Calculated properties

| Compound | Symmetry | Case | Theory | Remark | Result |
|---|---|---|---|---|---|
| Ca4PtIn | C2/c | - | r2SCAN meta-GGA | - | colour CIELAB (L*) 82; colour CIELAB (a*) -1; colour CIELAB (b*) 5; colour CIELAB (C*) 6 |
| PtPd5Zr6 | P-1, No. 2 | - | r2SCAN meta-GGA | - | theoretical band gap 0.00 eV |
| SnCr2Tl2Se6 | C2/m, No. 12 | - | r2SCAN+rVV10 | - | electrons per atom (filled shells, Tl 6s) 1.9; band centre from the valence band top (filled shells, Tl 6s) -5.11 eV; electrons per atom (filled shells, Tl 6p) 1.0; electrons per atom (filled shells, Cr 3d) 4.7; band centre from the valence band top (filled shells, Cr 3d) -2.33 eV; electrons per atom (filled shells, Sn 5s) 1.3 |
| CuLaBaTe2Se | Cmcm, No. 63 | - | r2SCAN+rVV10 and r2SCAN | - | electron Frohlich coupling 1.25; electron polaron binding 24 meV; electron polaron mass 0.67 m_e; hole Frohlich coupling 1.31; hole polaron binding 25 meV; hole polaron mass 0.70 m_e |
| beta-zirconium oxide phosphate | - | conduction-band electrons | HSE06 + spin-orbit coupling | - | Seebeck coefficient at 600 K (doping 1e+18 per cm³) -750 μV/K; Seebeck coefficient at 600 K (doping 1e+19 per cm³) -551 μV/K; Seebeck coefficient at 600 K (doping 1e+20 per cm³) -353 μV/K; Seebeck coefficient at 600 K (doping 1e+21 per cm³) -153 μV/K |
| Ra2YbB2O6 | C2/m, No. 12 | - | r2SCAN meta-GGA | - | absorption of a small sphere in water (400 to 700 nm) 5.3 μm²/μm³; absorption of a small sphere in water (700 to 1350 nm) 3.1 μm²/μm³ |
| GaInNa2Te4 | I-42m, No. 121 | - | PET-OMAD-S (machine-learned potential) | - | energy of formation -0.49 eV/atom |
| Hf2Ni2GaSb | I-42d | holes | r2SCAN + spin-orbit coupling | The undoped crystal's own electrons and holes change the coefficient by 10 μV/K or more up to 10¹⁹ per cm³ at 600 K and up to 10²⁰ at 900 K, and the second set's often at heavier doping and lower temperature too. Those values, of which some even have their sign reversed, hang on the gap, and on giving electrons and holes the same relaxation time. HSE06 gives these bands a gap of 0.50 eV | highest power factor over relaxation time (300 K) 18 ×10¹⁰ W/(m K² s); highest power factor over relaxation time (600 K) 40 ×10¹⁰ W/(m K² s); highest power factor over relaxation time (900 K) 52 ×10¹⁰ W/(m K² s) |
| NdEr3S6 | P21/m | Zr on Er's site, site 2e at 0.68 0.25 0.0, in the growth that favours it most | r2SCAN with HSE06 band edges | further charges may be stable | formation energy with Fermi level at valence band top (charge +1) -1.47 eV; formation energy with Fermi level at valence band top (charge 0) 0.29 eV |
| Cd3Mg3Se5Te | P3m1, No. 156 | under uniaxial strain of -0.8% in the [0001] direction | DFT (PBEsol) | without LO-TO splitting | top optical phonon 304 cm-1 |
| KOH·H2O | P21/c, No. 14 | - | r2SCAN meta-GGA | - | vibrational free energy (50 K) 178 meV/atom; vibrational free energy (100 K) 176 meV/atom; vibrational free energy (200 K) 166 meV/atom; vibrational free energy (298 K) 151 meV/atom; vibrational free energy (600 K) 80 meV/atom; vibrational free energy (1000 K) -57 meV/atom |
| monoclinic hafnium oxide | - | Si_Hf-S_O | HSE06 hybrid DFT | a level of S_O–Si_Hf may be missing | binding energy (positive if they attract) (S_O(0) + Si_Hf(0) → S_O–Si_Hf(0)) 2.07 eV |